Computed values

monoclinic Mo2Cu2Te5 in P2_1/c was studied in r2SCAN+rVV10, where its net moment equals 0.00 μB per atom. Within PBE+U, triclinic TiFeInO5 in P-1 is found to have a net moment of 0.00 μB per atom. Y6CN2 in C2/m was studied in r2SCAN+rVV10, where its net moment equals 0.00 μB per atom. the rhombohedral Al4Pt2Mn (10-11) surface in R-3m (t_film = 10.8 Å) was studied in BEEF-vdW, where its net moment equals 0.30 μB per atom.